Calculated properties

Within HSE06, TiSn$_2$O$_6$ (P-42$_1$m) is found to have a calculated energy gap of 3.70 eV.
Ag2S2O7 (C2/m) was studied in HSE06, where its calculated energy gap equals 4.08 eV.
InB4PSb4 (I-4) was studied in RS-DDH+SOC, where its calculated energy gap equals 0.95 eV.
Within HSE06, Ta$_5$WRu$_4$ (P4/mmm) is found to have a calculated energy gap of 0.00 eV.
LiCuGa$_2$Se$_4$ (I-42m) was studied in HSE06, where its calculated energy gap equals 1.59 eV.
AgGaSe2 (C2) was studied in HSE06, where its calculated energy gap equals 0.93 eV. In the lab, AgGaSe2 (chalcopyrite, I-42d) shows a band gap of 1.74 eV (direct).
Within HSE06, YGaS$_3$ (Ama2) is found to have a calculated energy gap of 2.84 eV.
Within HSE06, Pr$_3$Ni$_3$Sb$_4$ (I-43d) (remark: 4f levels left out) is found to have a calculated energy gap of 0.00 eV.
BaMg$_6$Bi$_4$ (I4/mmm) was studied in HSE06, where its calculated energy gap equals 0.00 eV.
H4 K1 N2 Rb1 (Pm) was studied in r2SCAN+rVV10, where its calculated energy gap equals 2.56 eV.
Hf$_2$TiInC (P4/mmm) was studied in r2SCAN, where its calculated energy gap equals 0.00 eV.
Within r2SCAN+rVV10, C$_{10}$H$_{10}$N$_8$Ni (P-1) is found to have a calculated energy gap of 2.30 eV.